With r2SCAN, harmonic, we obtain for orthorhombic YNiH4 in Cmcm (element: Ni) a ratio of the lowest phonon gap's upper edge to its lower (1 if there is no gap) by r2SCAN of 1.75, a zero-point energy by r2SCAN of 136.7 meV per atom, a vibrational entropy at 298 K by r2SCAN of 78.0 J/(mol K), a mean frequency of Ni's vibrations by r2SCAN of 173 cm⁻¹, a mean force constant of Ni by r2SCAN of 163 N/m and a root-mean-square displacement of Ni along one axis at 0 K by r2SCAN of 0.0453 Å.